Q: What does HSE06+SOC give for electrons in KSb2 [C2/m]?
A: The peak thermoelectric power factor per relaxation time at room temperature is 9.4 ×10¹⁰ W/(m K² s), the peak thermoelectric power factor per relaxation time at 600 K is 28 ×10¹⁰ W/(m K² s) and the peak thermoelectric power factor per relaxation time at 900 K is 48 ×10¹⁰ W/(m K² s).

Q: What does r2SCAN+SOC give for Fe₂CoRh [P4/mmm]?
A: The Co orbital moment for magnetization along the a axis is 0.062 Bohr magnetons.

Q: What does r2SCAN+SOC give for electrons in the conduction band of Li₄Ba₃Sn₈ [C2/m] (remark: The undoped crystal's own electrons and holes change the coefficient by 10 μV/K or more up to 10²⁰ per cm³ at 300 K, up to 10²¹ at 600 K and up to 10²¹ at 900 K, and the second set's often at heavier doping and lower temperature too. Those values hang on the overlap, and on giving electrons and holes the same relaxation time. r2SCAN can close a real gap. HSE06 gives these bands no gap)?
A: The peak thermoelectric power factor per relaxation time at room temperature is 7.2 ×10¹⁰ W/(m K² s), the peak thermoelectric power factor per relaxation time at 600 K is 12 ×10¹⁰ W/(m K² s) and the peak thermoelectric power factor per relaxation time at 900 K is 14 ×10¹⁰ W/(m K² s).

Q: What does r2SCAN meta-GGA give for FeGa [R3̄m]?
A: The d_NN(Fe–Ga) is 2.48 Å and the closest Fe–Fe contact distance is 2.49 Å.

Q: What does r2SCAN+rVV10 give for the (130) Cs₂MgGeTe₄ surface [C2]?
A: The surface energy σ is 0.22 J m-2.

Task: estimate the r2SCAN meta-GGA result for ScZrRhIr [F4̄3m].
Answer: theoretical E_g^SOC 0.00 eV

Q: What does r2SCAN meta-GGA give for Hf₆RuSi₂ [P6̄2m]?
A: The ω_p is 3.49 eV, the r.m.s. Fermi speed is 2.97 ×10⁵ m/s, the resistivity–mean free path product (ρλ) is 13.4 ×10⁻¹⁶ Ω m², the minimum plasma frequency is 2.58 eV, the maximum Drude plasma frequency is 4.83 eV and the figure of merit ρλ along the optimal transport axis is 7.52 ×10⁻¹⁶ Ω m².

Q: What does r2SCAN meta-GGA give for ScRuGe2 [Pbam]?
A: The density of states at the Fermi energy is 0.43 per eV per atom.

Task: estimate the r2SCAN meta-GGA result for Sn₄Zn₃PbSe₂Te₆ [Pm].
Answer: theoretical electronic band gap 0.23 eV

Task: estimate the HSE06 hybrid DFT result for a F dopant on an O site adjacent to a B dopant on a Be site in wurtzite beryllium monoxide (remark: B_Be–F_O can rearrange into a lower defect).
Answer: pairing energy (Fermi energy at the valence band edge, positive means attraction) -0.98 eV, pairing energy (Fermi energy at mid-gap, positive means attraction) -0.98 eV and pairing energy (neutral defects, positive means attraction) 3.26 eV

Task: estimate the r2SCAN+rVV10 with HSE06 band edges result for CuBr(110) on top of CuGaSe₂(110) (remark: not checked against measurements).
Answer: valence band discontinuity ΔE_v (positive if higher in the film) -0.26 eV and conduction band discontinuity ΔE_c (positive if higher in the film) 0.56 eV

Q: What does DFT (PBEsol) give for the (001) Co₈Cu surface [I4/mmm] (3.5 Å film)?
A: The average DOS within approximately ±0.2 eV of the Fermi level is 1.069 states/eV per atom, the spin polarization near the Fermi level is -66.99 % and the largest local magnetic moment (spin contribution) is 1.793 Bohr magnetons.

Task: estimate the r2SCAN+rVV10 result for K3SnAs3 [Cm].
Answer: closest As–As contact distance 2.53 Å, d_NN(Sn–As) 2.65 Å and d_NN(K–As) 3.32 Å

Task: estimate the r2SCAN+rVV10 with HSE06 band edges result for Sb on Al's site in InAl3Sb4 [P-43m].
Answer: number of unpaired electrons in the +2 charge state 0.00, number of unpaired electrons in the +1 charge state 1 and number of unpaired electrons in the 0 charge state 0.00

Q: What does SOGGA give for NaCl-type scandium monosulphide (-1.5% uniaxial strain along [001])?
A: The lowest zone-centre optic mode frequency (negative when imaginary) is 329.3 cm-1.

Q: What does r2SCAN+U+rVV10 give for CuSiO3 [Pnma]?
A: The bulk modulus B_0 is 169 GPa.